Calculated properties

Task: estimate the DFT-r2SCAN result for barium polonide [Fm-3m, no. 225].
Answer: cell volume V (Z = 4) 373.4 Å³ and volume per atom 46.68 Å³

Task: estimate the DFT (LDA) result for VW<sub>3</sub>CN<sub>3</sub> [P3m1, no. 156].
Answer: cell volume V 77.05 Å³ and number of atoms in the cell 8

Q: What does PBE0 give for indium arsenide?
A: The unit cell volume (8 atoms) is 227.1 Å³ and the volume per atom is 28.39 Å³.

Task: estimate the SevenNet-0 (machine-learned potential) result for Ga4PNSb2 [Pmm2] (remark: doubtful: it relaxed to a cell whose proportions differ from the given one's by over 8%).
Answer: volume of the unit cell (8 atoms) 180.1 Å³

Task: estimate the MACE-MPA-0 (machine-learned potential) result for Zr<sub>4</sub>Ta<sub>4</sub>CuAu<sub>3</sub> [I4mm, no. 107].
Answer: cell volume (Z = 2) 457.5 Å³ and volume per atom 19.06 Å³

Q: What does DFT-r2SCAN give for Ga<sub>5</sub>Si<sub>11</sub>As<sub>4</sub> [Pm, no. 6]?
A: The cell volume V (Z = 1) is 426.4 Å³ and the volume per atom is 21.32 Å³.

Q: What does DFT-r2SCAN give for PtCu<sub>4</sub>Au [Immm, no. 71]?
A: The volume of the unit cell is 159.4 Å³ and the number of formula units Z is 2.

Q: What does DFT-r2SCAN give for Mn<sub>4</sub>FeIr [P4/mmm, no. 123]?
A: The volume of the conventional unit cell is 162.1 Å³ and the number of formula units Z is 2.

Q: What does SevenNet-l3i5 (machine-learned potential) give for LiRuBr6 [R-3] (remark: not the ground state)?
A: The unit cell volume (hexagonal axes) is 683.3 Å³ and the number of atoms in the cell is 24.

Task: estimate the PET-OMAD-S (machine-learned potential) result for MgTiB<sub>4</sub> [Pmmm, no. 47].
Answer: conventional cell volume 53.10 Å³ and number of atoms in the cell 6

Q: What does DFT-PBEsol give for NbRu<sub>2</sub> [P6<sub>3</sub>/mmc, no. 194]?
A: The volume of the conventional unit cell (12 atoms) is 181.0 Å³.

Q: What does SevenNet-0 (machine-learned potential) give for Zn<sub>2</sub>SSe [R3m, no. 160]?
A: The conventional cell volume (hexagonal axes) is 262.6 Å³, the number of formula units Z is 3 and the volume per atom is 21.89 Å³.

Q: What does r²SCAN+rVV10 give for RbNb<sub>3</sub>O<sub>2</sub>N<sub>4</sub> [Immm, no. 71]?
A: The cell volume V is 607.2 Å³ and the number of atoms in the cell is 40.

Task: estimate the DFT (LDA) result for SrCu<sub>2</sub>GeSb<sub>2</sub> [P-3m1, no. 164].
Answer: unit cell volume (6 atoms) 127.3 Å³

Q: What does GFN1-xTB (tight binding) give for brookite titanium dioxide [Pbca, no. 61]?
A: The unit-cell volume is 230.4 Å³ and the number of formula units Z is 8.

Q: What does DFT-PBE give for zinc-blende GaP [F-43m]?
A: The unit cell volume (Z = 4) is 167.1 Å³ and the volume per atom is 20.88 Å³.

Task: estimate the DFT-r2SCAN result for LiCaMgSiN<sub>3</sub> [C2/m, no. 12].
Answer: cell volume (Z = 4) 323.1 Å³

Q: What does DFT-PBEsol give for BaSr3O4 [Pm-3m]?
A: The cell volume (8 atoms) is 143.1 Å³ and the volume per atom is 17.89 Å³.

Q: What does DFT-HSE06 give for Hg35CdO35(O3) [P1]?
A: The cell volume (74 atoms) is 1348 Å³.

Task: estimate the DFT-PBEsol result for GaAlPSb [R3m, no. 160].
Answer: cell volume (hexagonal axes, 12 atoms) 291.3 Å³

Task: estimate the r²SCAN+rVV10 result for MgAu2SiTe4 [I-42m].
Answer: unit cell volume (16 atoms) 482.1 Å³

Task: estimate the DFT-r2SCAN result for Cu2NiF9 [P321].
Answer: cell volume (Z = 1) 138.1 Å³ and volume per atom 11.51 Å³

Task: estimate the DFT-r2SCAN result for GdRhTe [F-43m, no. 216].
Answer: conventional cell volume (12 atoms) 280.2 Å³ and volume per atom 23.35 Å³

Q: What does DFT-r2SCAN give for Ta<sub>2</sub>W<sub>3</sub>N<sub>5</sub> [P-6m2, no. 187]?
A: The volume of the conventional unit cell is 104.1 Å³ and the number of atoms in the cell is 10.

Q: What does DFT-PBEsol give for HgZnS<sub>2</sub> [R3m, no. 160]?
A: The unit cell volume (hexagonal axes) is 266.5 Å³ and the number of formula units Z is 3.

Task: estimate the DFT (LDA) result for Cd<sub>4</sub>Zn<sub>3</sub>S<sub>6</sub>Se [R3m, no. 160].
Answer: volume of the unit cell (hexagonal axes) 934.6 Å³ and number of atoms in the cell 42

Q: What does DFT-HSE06 give for calcite-type aluminum orthoborate?
A: The unit-cell volume (hexagonal axes) is 236.7 Å³, the number of formula units Z is 6 and the volume per atom is 7.890 Å³.

Q: What does r²SCAN+rVV10 give for BaSi(PO<sub>4</sub>)<sub>2</sub> [C2/m, no. 12]?
A: The cell volume V is 295.0 Å³ and the number of atoms in the cell is 24.

Q: What does DFT-r2SCAN give for LiHoSn [P6<sub>3</sub>mc, no. 186]?
A: The conventional cell volume is 545.3 Å³ and the number of formula units Z is 8.

Task: estimate the PET-MAD-S 1.6 (machine-learned potential) result for Li<sub>2</sub>BaSiS<sub>4</sub> [I-42m, no. 121].
Answer: cell volume 350.5 Å³ and number of atoms in the cell 16

Task: estimate the DFT-r2SCAN result for Nb<sub>3</sub>TiO<sub>8</sub> [Cmmm, no. 65].
Answer: unit cell volume (24 atoms) 275.1 Å³ and volume per atom 11.46 Å³

Q: What does r²SCAN+U give for Sr<sub>6</sub>Ni<sub>4</sub>Ga<sub>2</sub>O<sub>17</sub> [P-1, no. 2]?
A: The unit-cell volume is 703.0 Å³ and the number of formula units Z is 2.